Computed values

Within r²SCAN+rVV10, Rb2ZnBr4 (rubidium tetrabromozincate) (P2_1/c, no. 14) is found to have an energy above the hull (EAH) of 0.0 meV/atom, a cohesive energy of 2.95 eV atom⁻¹ and a density ρ of 3.89 g cm⁻³.
A15 PtV3 (Pm-3n, no. 223) was studied in DFT (r2SCAN), where its Fermi-level density of states g(EF) in the presence of SOC equals 1.05 per eV per atom and its cohesive energy Ec including the spin-orbit interaction equals 5.26 eV atom⁻¹.